DFT results

## AgAsS (#62)
r²SCAN results
unit-cell volume: 281.0 Å³
number of formula units Z: 4
volume per atom: 23.42 Å³

## TaNbN2 (P31m)
SevenNet-0 (machine-learned potential) results
unit-cell volume: 139.9 Å³
number of atoms in the cell: 12